Computed values

K2ZnMn2O7 in P-421m, tetragonal (j: 0.38, double counting: following, kelvin: 600) was studied in PBEsol+DMFT at 600 K with J = 0.38 eV, paramagnetic, where its paramagnetic DMFT band gap equals 0.4 eV, its largest dynamically screened local magnetic moment along a single axis in the paramagnetic phase (DMFT) equals 1.5 μB and its largest equal-time local moment along one axis in DMFT equals 2.09 μB. Li2Co3 in P4/nmm (double counting: fixed, kelvin: 600) was studied in PBEsol+DMFT at 600 K with a fixed double counting, paramagnetic, where its paramagnetic DMFT band gap equals 0.0 eV, its m*/m_DFT from DMFT equals 3.2, its DMFT electronic specific heat coefficient per formula unit equals 121.8 mJ/(mol K²), its largest dynamically screened local magnetic moment along a single axis in the paramagnetic phase (DMFT) equals 1.2 μB and its largest equal-time local moment along one axis in DMFT equals 1.72 μB.